Simulation summary

| Compound | Space group | Case | Functional | Remark | Computed band-gap energy [eV] | expt. |
|---|---|---|---|---|---|---|
| monoclinic LiSrBO3 | P21/c | - | HSE06 | - | 6.18 | LiSrBO3 (P21/c): optical gap = 5.81 eV (powder, sol-gel phosphor host, Gd-doped samples studied, diffuse reflectance) |
| monoclinic Si2H4O2SSe | Pc | pressurized to 1 GPa | HSE06+D3 | - | 4.38 | - |
| beta-NaFeO2-type lithium thioindate | - | - | DD-r2SCANH with spin-orbit coupling | - | 4.04 | band gap = 3.57 eV (298 K) |
| Cs8Br3Cl4F | C2/m | - | HSE06 | - | 5.77 | - |
| monoclinic Cu2SeF | C2/m | - | r²SCAN | - | 0.00 | - |
| hexagonal MnPtGe | P-62m | - | r²SCAN | - | 0.00 | - |
| monoclinic NaLi3Cu4S4 | C2/m | - | HSE12s | doubtful: this method may have relaxed the cell to another structure than the given one | 1.82 | - |
| monoclinic C14H12BrNO2 | Pc | - | HSE06 | - | 2.89 | - |
| orthorhombic Al4AsSb3 | Pmm2 | - | HSE06 | - | 1.45 | - |
| Tl2HfI4Br2 | C2/m | - | r2SCAN+rVV10 | - | 2.37 | - |
| orthorhombic Ga4AlAsBi4 | Imm2 | - | r²SCAN | - | 0.00 | - |
| orthorhombic Sm3FeO6 | Cmc21 | - | r2SCAN+U | 4f levels left out | 3.20 | - |
| rhombohedral PbCd(BO3)2 | R-3 | - | HSE06 | - | 2.81 | - |
| Pt4CuSn | C2/m | (100) surface, 8.8 Å film | r2SCAN+D3(BJ) | - | 0.00 | - |
| hexagonal HfMoS2Te2 | P-6m2 | - | revTPSS | - | 0.00 | - |
| trigonal MgHg4Se5 | P3m1 | - | HSE06 | - | 0.22 | - |